Simulation summary

r²SCAN+rVV10 run on C₁₃H₁₁N₃O₃S (#5) finished: calculated bandgap = 1.80 eV
HSE run on Cu₃Sb₀.₇₅As₀.₂₅S₄ (#121), randomly mixed alloy (remark: The semilocal gap was 0.08 eV narrower at other k-points than at the end members' valleys, so the gap is too wide by about that) finished: calculated bandgap = 0.50 eV
r²SCAN run on Zn₂S₂O₇ (#2) finished: calculated bandgap = 4.11 eV
HSE run on Sc2InGaN4 (Cmmm), +3.6% biaxial strain in the (100) plane finished: calculated bandgap = 0.85 eV